Computed values

r2SCAN predicts that HfTiRuRh (space group No. 216) has a states at the Fermi level of 0.85 per eV per atom.

r2SCAN gives Sc6Rh5Zn (space group Immm) a plasma frequency of 3.87 eV, a rms Fermi velocity of 4.43 ×10⁵ m/s, a resistivity times mean free path of 15.2 ×10⁻¹⁶ Ω m², a lowest plasma frequency of 3.44 eV, a highest plasma frequency of 4.10 eV and a resistivity times mean free path along best axis of 13.7 ×10⁻¹⁶ Ω m².

r2SCAN gives ordered Sr0.5Ca0.5HCl (space group No. 99) an energy above hull of 13 meV/atom, a cohesive energy of 3.63 eV/atom and a density of 3.07 g/cm³.

r²SCAN+rVV10 with HSE06 band edges predicts that V_Sn in Li2SnSe3 (space group No. 9) (at the defect's most favorable μ limit) has a formation energy with Fermi level at valence band top (charge +2) of 0.40 eV, a formation energy with Fermi level at valence band top (charge +1) of 0.86 eV, a formation energy with Fermi level at valence band top (charge 0) of 1.78 eV, a formation energy with Fermi level at valence band top (charge -1) of 3.49 eV and a formation energy with Fermi level at valence band top (charge -2) of 4.73 eV.

r2SCAN predicts that Sr3La2UN6 (space group No. 12) has a hole mass (along b) of 1.5 m_e, a hole mass (at 2° from a) of 1.6 m_e and a hole mass (at 2° from the normal to the ab plane) of 2.3 m_e.

r2SCAN predicts that BaZr2F11 (space group No. 72) has a mean Bader charge (Ba) of 1.79 e, a mean Bader charge (Zr) of 2.90 e and a mean Bader charge (F) of -0.69 e.

r2SCAN gives Ca2NiRh2 (space group No. 71) a net moment of 0.00 μB/atom.

r²SCAN with HSE06's shift predicts that a-Se-Si (5 at.% Si, balance Se) (remark: a learned potential made the glass; this method failed a lab check: Tauc gap, between like materials) has a calculated Tauc gap of 1.471 eV.

HLE16 predicts that KSrRhH6 (space group No. 216) (+3% equibiaxial strain in (110)) has a mean electronic relative permittivity of 3.136 and a long-wavelength refractive index (mean over directions) of 1.771.

PBEsol gives ordered BeS0.2Te0.8 (space group No. 160) (-1% equibiaxial strain in (10-10)) a lowest optical phonon at the zone centre (negative if imaginary) of 48.13 cm⁻¹.

r²SCANh gives Ca7BiGa16Se16S16 (space group No. 3) a volume of 24.2 Å³/atom.

r²SCAN+U predicts that La2CoGaO6 (space group No. 148) has an elastic constant (C15) of 14.6 GPa.

r²SCAN with HSE06 band edges gives Mg_V in columbite-type MgV2O6 a transition level above valence band (-2/-3) of 2.62 eV and a transition level below conduction band (-2/-3) of 0.94 eV.

r2SCAN gives Pt15AlSn4 (space group P4/mmm) a field gradient Vzz (Al) of -0.39 ×10²¹ V/m², a field gradient's asymmetry (Al) of 0.00, a quadrupole coupling size (Al) of 1.39 MHz and a highest NQR line (Al) of 0.417 MHz.

r²SCAN+rVV10 gives C11H15Cl2NO2 (space group P21) a nearest neighbours (H–Cl) of 2.03 Å.

r2SCAN gives beta-Sn a highest mode slope of 5.4 cm-1/GPa, a highest mode Gruneisen parameter of 2.30, a least Gruneisen parameter of modes from 50 cm-1 of 0.2 and a bulk modulus of 54 GPa. Experimentally, Sn (I41/amd) has a bulk modulus of 55 GPa (298 K).